| Crystal | Symmetry | System | Functional | Remark | r2SCAN+U direction-averaged lattice thermal conductivity κ_L at room temperature [W m⁻¹ K⁻¹] | Minimum over directions of the lattice thermal conductivity κ_l at room temperature from Boltzmann transport using r2SCAN with a Hubbard U correction [W m⁻¹ K⁻¹] | κ_L,max/κ_L,min at room temperature from the r²SCAN+U phonon BTE |
|---|---|---|---|---|---|---|---|
| SnNiLi2O4 | P4_122 | temperature: 300 | Boltzmann equation in r2SCAN+U | without scattering by spins | 3.92 | 3.58 | 1.29 |